Calculated properties

- monoclinic HfO2, S–Ta complex (S_{O}–Ta_{Hf}): HSE (remark: a level of S_O–Ta_Hf may be missing) net spin moment (charge +3) 0 μB, net spin moment (charge +1) 0 μB, net spin moment (charge 0) 1 μB, net spin moment (charge -1) 2 μB